Simulation summary

According to HSE06, BaBiIrO6Sr (space group P1) (remark: another spin order may be lower) has a magnetic moment of 2.0 μB per formula unit.
According to r2SCAN, Y6Te2S3 (space group C2/m) has a net magnetic moment of 0.00 μB per formula unit.
According to r2SCAN+rVV10, gold tantalum sulfide (Au3TaS4) (space group R3) has a magnetic moment of 0.00 μB/formula unit.
At the r2SCAN level, sodium nickel aluminum oxide (Na7Ni3Al10O24) (space group Amm2) (remark: the magnetic order is undecided) shows a net magnetic moment of 3.00 μB/formula unit.
According to r2SCAN, intermetallic MnFeNi6 (space group P-6m2) has a net magnetic moment per f.u. of 10.92 μB.
According to r2SCAN+rVV10, AgBrF4 (space group I4/mcm) has a magnetic moment of 0.00 μB per formula unit.
According to r2SCAN, F4H4IK (space group Amm2) has a net magnetic moment per f.u. of 0.00 μB.
According to r2SCAN+U, MnO7P2Sr (space group P21/c) has a total spin moment of 0.00 μB/formula unit.
According to r2SCAN+rVV10, tantalum phosphide (TaP) (space group I41md) has a net magnetisation of 0.00 μB per formula unit.
According to r2SCAN+rVV10, silver copper chloride (AgCuCl4) (space group C2/c) has a net magnetic moment per f.u. of 0.00 μB.
At the PBE0 level, lithium manganese oxide (LiMnO2) (space group P2/c) shows a total spin moment of 0.00 μB per formula unit.
According to r2SCAN+U, sodium silver iron oxide (NaAg3Fe2O6) (space group C2/m) has a magnetic moment per formula unit of 8.00 μB.
According to LAK, scandium iron aluminum oxide (Sc2FeAlO6) (space group C2/m) (remark: doubtful; another spin order may be lower) has a total magnetic moment of 4.61 μB/formula unit.
According to r2SCAN+rVV10, O3SeTl2 (space group P321) has a total spin moment of 0.00 μB per formula unit.
According to r2SCAN, GeN2Zn (space group P-4m2) has a magnetic moment of 0.00 μB/formula unit.
At the r2SCAN level, nickel copper antimonide (Ni5Cu2Sb) (space group I4/mmm) shows a magnetic moment per formula unit of 0.00 μB.
According to r2SCAN, CN2Sc2Ti (space group I4/mmm) has a magnetic moment of 0.00 μB/formula unit.
According to PBE, H4MnO2Cl2 (space group C2/m) (remark: other calculations of this phase find no net moment) has a total magnetic moment of 5.00 μB per formula unit.
According to r2SCAN+rVV10, AsCuInO5 (space group Pnma) has a total magnetic moment of 0.00 μB/formula unit.
According to r2SCAN, strontium magnesium silicide (Sr11Mg2Si10) (space group C2/m) (remark: the magnetic order is undecided) has a magnetic moment of 0.90 μB per formula unit.
According to N12, K2Li2MoO4 (space group C2/m) (remark: another spin order may be lower) has a magnetic moment of 2.00 μB per formula unit.
According to r2SCAN+rVV10, BaCuP (space group P213) has a total magnetic moment per formula unit of 0.00 μB.
At the LDA level, vanadium iron antimonide (VFeSb) (space group P63/mmc) (remark: doubtful) shows a total magnetic moment of 0.01 μB per formula unit.
According to HSEsol, Ag16Be8HfSi7Te32 (space group I-4) has a magnetic moment of 0.00 μB per formula unit.
According to WC, CrTi2HfN4 (space group Cmmm) (remark: another spin order may be lower) has a net moment of 1.03 μB/formula unit.
At the PBE level, CsTaTeO6 (space group Imma) shows a magnetic moment of 0.00 μB per formula unit.
At the r2SCAN level, gadolinium scandium vanadium oxide (Gd7Sc8VO16) (space group R-3m) (remark: the magnetic order is undecided) shows a magnetic moment of 4.17 μB/formula unit.
At the r2SCAN+U level, F6MnSi (space group R-3) (remark: the magnetic order is undecided) shows a magnetic moment of 0.00 μB/formula unit.
At the r2SCAN+rVV10 level, low-pressure BMg3N3 shows a magnetic moment of 0.00 μB/formula unit.
According to r2SCAN-L, intermetallic FeMn (space group Pm-3m) (remark: other calculations of this phase find no net moment) has a magnetic moment of 3.08 μB per formula unit.
According to rev-vdW-DF2, tin selenide (Sn2Se3) (space group R-3m) has a total spin moment of 0.00 μB/formula unit.
According to r2SCAN+rVV10, zirconium nitride (Zr8N7) (space group C2/m) has a net magnetic moment of 0.00 μB/formula unit.